crystal & space group & functional & Sommerfeld constant [mJ/(mol K²)] \\
\hline
TiVPt2Se8 & P2/m & PBEsol+DMFT & 36.31 \\